{"formula": "W4Mo5", "sg": "I4/mmm", "case": "(110) surface, 20.0 Å film", "xc": "r2SCAN meta-GGA", "surface energy [J/m²]": 3.19}
{"formula": "sulvanite Cu₃NbTe₄", "xc": "r²SCAN+rVV10", "density [g/cm³]": 6.21, "energy above competing phases [meV/atom]": 230, "cohesive energy [eV/atom]": 3.75}
{"formula": "Sr₆SnGeO₂", "sg": "#225", "xc": "r2SCAN meta-GGA", "formation energy [eV per atom]": -1.64}
{"formula": "PbB₂S₃F₂", "sg": "#157", "xc": "r²SCAN+rVV10", "remark": "doubtful", "electron effective mass [electron masses]": 0.94}
{"formula": "Ta3C2", "sg": "R-3m", "xc": "PBEsol + spin-orbit coupling", "phonon energy below which half of the resistivity at 77 K lies [meV]": 18}
{"formula": "VWMn₄", "sg": "#216", "xc": "r2SCAN meta-GGA", "field gradient Vzz (Mn) [×10²¹ V/m²]": -2.90, "field gradient's asymmetry (Mn)": 0.03, "quadrupole coupling size (Mn) [MHz]": 23.1, "highest NQR line (Mn) [MHz]": 6.94}
{"formula": "PtS₂", "sg": "#166", "xc": "HSE06 + spin-orbit coupling", "undoped conductivity over relaxation time (a, 900 K) [×10¹⁸ per Ω m s]": 0.00065, "undoped conductivity over relaxation time (c, 900 K) [×10¹⁸ per Ω m s]": 0.00044}
{"formula": "P42/mnm MgF2(101) on Pnma Ca2GeO4(100)", "xc": "r²SCAN+rVV10", "work of separation [J/m²]": 0.575, "shortest distance across [Å]": 2.07, "interface dipole [eV]": 2.22}
{"formula": "Y₃As₂Se", "sg": "#71", "xc": "r2SCAN meta-GGA", "remark": "metallic, and in good metals electrons carry most of the heat", "electronic thermal conductivity by Wiedemann Franz at 300 K [W/(m K)]": 43, "bulk over shear modulus": 1.47, "longitudinal sound speed [km/s]": 5.30, "transverse sound speed [km/s]": 3.17, "mean sound speed [km/s]": 3.51, "Debye temperature [K]": 360, "minimum lattice thermal conductivity [W/(m K)]": 0.77}
{"formula": "C9H12O8Zn", "sg": "P-1", "xc": "r²SCAN+rVV10", "elastic constant (C45) [GPa]": -4.7, "elastic constant (C46) [GPa]": -3.6, "elastic constant (C56) [GPa]": 1.5}
{"formula": "Mg2ZnCdPt2O8", "sg": "Imm2", "case": "-0.5% uniaxial strain along [010]", "xc": "GGA-PBEsol", "lowest optical phonon at the zone centre (negative if imaginary) [cm⁻¹]": 107.4}
{"formula": "V₂ReRu", "sg": "#123", "xc": "r2SCAN meta-GGA", "formation energy [eV per atom]": -0.38}
{"formula": "MgVO3", "sg": "Pnma", "case": "element: O, face: (1 0 0)", "xc": "r²SCAN+U", "energy of a vacancy of O in a face [eV]": 3.22}
{"formula": "C40 TaSi₂", "sg": "#181", "xc": "r2SCAN meta-GGA", "density of states within about 0.2 eV of the Fermi level [states/eV per atom]": 0.328}
{"formula": "MgHg₃S₄", "sg": "#215", "xc": "rSCAN", "electron effective mass [electron masses]": 0.11}
{"formula": "Bi₁.₅Lu₀.₅Sn₂O₇", "sg": "#227", "case": "random-alloy phase", "xc": "r2SCAN meta-GGA", "remark": "The cell didn't keep the structure that is given, since the atoms of one kind of site moved 0.31 Å together, so its values are those of a distorted form", "formation energy [eV per atom]": -1.92}
{"formula": "HgAsP", "sg": "#160", "xc": "r²SCAN+rVV10", "bulk over shear modulus": 1.92, "longitudinal sound speed [km/s]": 2.72, "transverse sound speed [km/s]": 1.51, "mean sound speed [km/s]": 1.68, "Debye temperature [K]": 172, "minimum lattice thermal conductivity [W/(m K)]": 0.38}
{"formula": "Ag2TeS3", "sg": "Cmc21", "xc": "r²SCAN+rVV10 shifted to the HSE06 gap", "theoretical onset above band gap [eV]": 0.39, "onset of direct absorption at 10 per μm [eV]": 2.83, "direct absorption at 589 nm [per μm]": 0.00, "efficiency of an ideal solar cell 0.5 μm thick by direct absorption [%]": 8.3}
{"formula": "La₂Ir₃Si", "sg": "#166", "xc": "r2SCAN meta-GGA", "colour CIELAB (L*)": 78, "colour CIELAB (a*)": 3, "colour CIELAB (b*)": 0.00, "colour CIELAB (C*)": 3}
{"formula": "Ta₂Co₂AlSb", "sg": "#122", "case": "free holes", "xc": "r²SCAN + spin-orbit coupling", "remark": "The undoped crystal's own electrons and holes change the coefficient by 10 μV/K or more up to 10¹⁹ per cm³ at 900 K, and the second set's often at heavier doping and lower temperature too. Those values hang on the gap, and on giving electrons and holes the same relaxation time. HSE06 gives these bands a gap of 1.31 eV", "Seebeck coefficient at 300 K (doping 1e+18 per cm³) [μV/K]": 541, "Seebeck coefficient at 300 K (doping 1e+19 per cm³) [μV/K]": 346, "Seebeck coefficient at 300 K (doping 1e+20 per cm³) [μV/K]": 179, "Seebeck coefficient at 300 K (doping 1e+21 per cm³) [μV/K]": 108}
{"formula": "WCu3", "sg": "Pm-3m", "case": "on the lattice of WRu3", "xc": "AM05", "density of states within about 0.2 eV of the Fermi level [states/eV per atom]": 1.665, "mean Fermi velocity [10⁵ m/s]": 1.908, "spin polarisation near the Fermi level [%]": -26.26, "largest spin moment on one atom [μB]": 0.583}
{"formula": "MgPt₃Ga₃", "sg": "#230", "xc": "r2SCAN meta-GGA", "bulk modulus [GPa]": 152}
{"formula": "Ti₂Rh₃Zn", "sg": "#164", "xc": "r2SCAN meta-GGA", "theoretical band gap [eV]": 0.00}
{"formula": "melilite-type K₂CoV₂O₇", "xc": "r²SCAN+U", "rms displacement along one axis at 298 K (K) [Å]": 0.150, "rms displacement along one axis at 298 K (Co) [Å]": 0.109, "rms displacement along one axis at 298 K (V) [Å]": 0.100, "rms displacement along one axis at 298 K (O) [Å]": 0.136}
{"formula": "InTi₄N₂S", "sg": "#187", "xc": "r2SCAN meta-GGA", "superconducting temperature at other mu star (0.10) [K]": 1.8, "superconducting temperature at other mu star (0.16) [K]": 0.30}
{"formula": "Na₂GeSSe₂", "sg": "#36", "xc": "PET-MAD-S 1.6 (machine-learned potential)", "lowest optical phonon at the zone centre (negative if imaginary) [cm⁻¹]": 50.59}
{"formula": "X1 oxyorthosilicate-type La₂SiO₅(−101) covered by Os(0001)", "xc": "r²SCAN+rVV10", "remark": "this method failed a lab check: a work of adhesion's change between two substrates", "work of separation [J/m²]": 1.31, "work of adhesion (at most twice the metal's surface energy) [J/m²]": 1.31, "contact angle [degrees]": 130}
{"formula": "CaNb₂O₆", "sg": "#12", "case": "free carriers (electrons)", "xc": "r²SCAN + spin-orbit coupling", "Seebeck coefficient at 600 K (doping 1e+18 per cm³) [μV/K]": -677, "Seebeck coefficient at 600 K (doping 1e+19 per cm³) [μV/K]": -479, "Seebeck coefficient at 600 K (doping 1e+20 per cm³) [μV/K]": -286, "Seebeck coefficient at 600 K (doping 1e+21 per cm³) [μV/K]": -132}
{"formula": "LiV₂MoRh₄Sb₄", "sg": "#111", "xc": "r2SCAN meta-GGA", "formation energy [eV per atom]": -0.45}
{"formula": "C₈H₄BrN₂OTl", "sg": "#14", "xc": "r²SCAN+rVV10", "nearest neighbours (C–H) [Å]": 1.08, "nearest neighbours (C–N) [Å]": 1.16, "nearest neighbours (O–N) [Å]": 1.32, "nearest neighbours (C–C) [Å]": 1.39, "nearest neighbours (C–Br) [Å]": 1.90, "nearest neighbours (Tl–O) [Å]": 2.63}
{"formula": "Sc4RhPd2Zn", "sg": "R-3m", "xc": "r2SCAN meta-GGA", "elastic constant (C11) [GPa]": 171, "elastic constant (C12) [GPa]": 89.3, "elastic constant (C13) [GPa]": 83.5, "elastic constant (C33) [GPa]": 176, "elastic constant (C44) [GPa]": 45.3, "elastic constant (C14) [GPa]": -1.8}
{"formula": "YbF₂", "sg": "#136", "xc": "r2SCAN meta-GGA", "mean Bader charge (Yb) [e]": 1.74, "mean Bader charge (F) [e]": -0.87}